Computed values

[r²SCAN] zinc blende BeTe, self-trapped electron polaron (remark: no self-trapped carrier was found): energy gain upon self-trapping = 0.00 eV